DFT results

When CsLiMg3(BF4)8 [P-1] is calculated with r²SCAN, the unit cell volume (45 atoms) is 707.9 Å³. We ran PET-OMAD-S+D3(BJ) (machine-learned potential) on CdHg2ZnTe4 [Pm] and found that its conventional cell volume (8 atoms) is 252.0 Å³.